First-principles data

TiMnO4 (I-4m2); PBEsol+DMFT; maximum dynamically screened moment of a d shell in the paramagnetic state: 2.929 μB; largest instantaneous d-shell magnetic moment: 3.137 μB